DFT results

We ran r2SCAN on orthorhombic Sc3In in Pmmn, no. 59 and found that its density is 4.47 g/cm3. Measurements on Sc3In (hexagonal, P63/mmc) find a density of 4.38 g/cm³.

We ran r2SCAN on cubic CrIrGa2 in Fm-3m, no. 225 (remark: elastically unstable) and found that its density is 11.3 g/cm3.

We ran r2SCAN on Zr3TiO8 in I-42m (remark: elastically unstable) and found that its density is 5.61 g/cm3.

When orthorhombic Co13Ir4B2 in Cmmm, no. 65 is calculated with r2SCAN, the density is 12.00 g/cm3, the energy of cohesion is 5.35 eV atom⁻¹ and the DOS at the Fermi level is 0.73 per eV per atom.